Computed values

When the 99Ru Mössbauer parameters of intermetallic TiTaMnRu in F-43m is calculated with DFT-r2SCAN, the isomer shift against Ru metal (Ru) is 0.18 mm/s and the quadrupole coupling (Ru) is 0.00 mm/s.

We ran DFT-r2SCAN on the 99Ru Mössbauer parameters of intermetallic Ta3NbRu2 in Cmmm and found that its isomer shift against Ru metal (Ru) is -0.01 mm/s, its quadrupole coupling (Ru) is 0.46 mm/s, its field gradient Vzz (Ru) is 5.99 ×10²¹ V/m² and its field gradient's asymmetry (Ru) is 0.05.

We ran DFT-r2SCAN on the 99Ru Mössbauer spectrum of Sc2FeRuRh4B2 in P4/mbm and found that its isomer shift against Ru metal (Ru) is -0.15 mm/s, its quadrupole coupling (Ru) is -0.45 mm/s, its field gradient Vzz (Ru) is -5.80 ×10²¹ V/m² and its field gradient's asymmetry (Ru) is 0.69.

When the 99Ru Mössbauer spectrum of YRuGe2 in P21/m is calculated with DFT-r2SCAN, the isomer shift against Ru metal (Ru) is -0.36 mm/s, the quadrupole coupling (Ru) is -0.33 mm/s, the field gradient Vzz (Ru) is -4.24 ×10²¹ V/m² and the field gradient's asymmetry (Ru) is 0.31.

We ran DFT-r2SCAN on the 99Ru Mössbauer parameters of strontium ruthenium rhodium arsenide SrRuRhAs2 in I-4m2 and found that its isomer shift against Ru metal (Ru) is -0.53 mm/s, its quadrupole coupling (Ru) is 0.04 mm/s, its field gradient Vzz (Ru) is 0.51 ×10²¹ V/m² and its field gradient's asymmetry (Ru) is 0.00.

When the 99Ru Mössbauer spectrum of Ag2PbRuBr8 in P2/m is calculated with r²SCAN+rVV10, the isomer shift against Ru metal (Ru) is -0.59 mm/s, the quadrupole coupling (Ru) is 0.71 mm/s, the field gradient Vzz (Ru) is 9.23 ×10²¹ V/m² and the field gradient's asymmetry (Ru) is 0.59.

When the 99Ru Mössbauer parameters of intermetallic Mn5Co4Ru in P4/mmm is calculated with DFT-r2SCAN, the isomer shift against Ru metal (Ru) is -0.01 mm/s, the quadrupole coupling (Ru) is -0.05 mm/s, the field gradient Vzz (Ru) is -0.64 ×10²¹ V/m² and the field gradient's asymmetry (Ru) is 0.00.

When the 99Ru Mössbauer spectrum of LiRuF5 in C2/c is calculated with DFT-r2SCAN, the isomer shift against Ru metal (Ru) is -0.36 mm/s, the quadrupole coupling (Ru) is -1.25 mm/s, the field gradient Vzz (Ru) is -16.1 ×10²¹ V/m² and the field gradient's asymmetry (Ru) is 0.79.

We ran DFT-r2SCAN on the 99Ru Mössbauer parameters of SrGeRuO6 in P-31c and found that its isomer shift against Ru metal (Ru) is 0.31 mm/s, its quadrupole coupling (Ru) is -0.90 mm/s, its field gradient Vzz (Ru) is -11.6 ×10²¹ V/m² and its field gradient's asymmetry (Ru) is 0.13.

When the 99Ru Mössbauer spectrum of Sc3Ru3SiAs2 in P-62m is calculated with DFT-r2SCAN, the isomer shift against Ru metal (Ru) is -0.39 mm/s, the quadrupole coupling (Ru) is 0.15 mm/s, the field gradient Vzz (Ru) is 1.97 ×10²¹ V/m² and the field gradient's asymmetry (Ru) is 0.31.

We ran DFT-r2SCAN on the 99Ru Mössbauer parameters of intermetallic Y2RuAg in P4/mmm and found that its isomer shift against Ru metal (Ru) is -0.08 mm/s, its quadrupole coupling (Ru) is -0.51 mm/s, its field gradient Vzz (Ru) is -6.59 ×10²¹ V/m² and its field gradient's asymmetry (Ru) is 0.00.

We ran DFT-r2SCAN on the 99Ru Mössbauer parameters of intermetallic RuRh4Pd in P4/mmm and found that its isomer shift against Ru metal (Ru) is -0.04 mm/s, its quadrupole coupling (Ru) is -0.09 mm/s, its field gradient Vzz (Ru) is -1.17 ×10²¹ V/m² and its field gradient's asymmetry (Ru) is 0.00.